{"compound": "calcium magnesium phosphide (CaMg2P2)", "space_group": "P-3m1", "method": "r²SCAN", "electron mass (in the ab plane) [m_e]": 0.31, "electron mass (along c) [m_e]": 2.2}
{"compound": "Y-Ga compound Y3Ga", "space_group": "Immm", "method": "r²SCAN", "resistivity times mean free path along worst axis [×10⁻¹⁶ Ω m²]": 24.2}
{"compound": "MgIn2Te4", "space_group": "I-4", "system": "electrons", "method": "HSE06 + SOC", "highest power factor over relaxation time (300 K) [×10¹⁰ W/(m K² s)]": 9.2, "highest power factor over relaxation time (600 K) [×10¹⁰ W/(m K² s)]": 31, "highest power factor over relaxation time (900 K) [×10¹⁰ W/(m K² s)]": 55}
{"compound": "rubidium strontium thorium sulfide (Rb2SrThS4)", "space_group": "P2/m", "system": "Li on the Sr site", "method": "r2SCAN+rVV10 with HSE06 band edges", "unpaired electrons (charge +3)": 0.00, "unpaired electrons (charge +1)": 0.00, "unpaired electrons (charge 0)": 1, "unpaired electrons (charge -1)": 0.00}
{"compound": "H1 La2 Li1 O3", "space_group": "Immm", "method": "r²SCAN", "electronic permittivity": 4.96, "ionic permittivity": 27.9, "refractive index": 2.23, "birefringence": 0.130, "reflectance below the gap": 0.145, "electronic polarisability [Å³ per formula unit]": 11.8}
{"compound": "a-HfSiO4/largely disordered CaIr interface", "method": "r2SCAN with HSE06 band edges", "remark": "a learned potential made the glass; doubtful", "hole barrier [eV]": 5.021}
{"compound": "Au7GaGe2", "space_group": "Cmmm", "method": "r²SCAN", "states at Fermi level with spin-orbit coupling [per eV per atom]": 0.32}
{"compound": "sodium gadolinium chloride (NaGdCl4)", "space_group": "P-1", "system": "at 300 K", "method": "r2SCAN+rVV10", "lattice thermal conductivity [W/(m K)]": 0.82, "isotopically pure lattice thermal conductivity [W/(m K)]": 0.83, "lattice thermal conductivity in 100 nm grains [W/(m K)]": 0.73, "lattice thermal diffusivity [mm²/s]": 0.52, "isochoric heat capacity [MJ/(m³ K)]": 1.59, "heat capacity weighted anharmonic linewidth percent of frequency": 6.4}
{"compound": "Ag2 Ge1 Hg1 S2 Te2", "space_group": "C2", "system": "vacant S site, in the growth that favours it most", "method": "r2SCAN+rVV10 with HSE06 band edges", "remark": "further charges may be stable", "formation energy with Fermi level at valence band top (charge 0) [eV]": 0.86}
{"compound": "W(110)/Zr-terminated SrZrO3(010)", "method": "r2SCAN+rVV10", "spacing [Å]": 2.13}
{"compound": "Ag-Cu-Al compound AgCu2Al4", "space_group": "I4/mmm", "method": "GGA-PBEsol", "bulk modulus [GPa]": 105}
{"compound": "iron vanadium chloride (FeVCl6)", "space_group": "C2/c", "method": "r2SCAN+U+rVV10", "bulk over shear modulus": 1.74, "longitudinal sound speed [km/s]": 3.45, "transverse sound speed [km/s]": 1.97, "mean sound speed [km/s]": 2.19, "Debye temperature [K]": 229, "minimum lattice thermal conductivity [W/(m K)]": 0.51}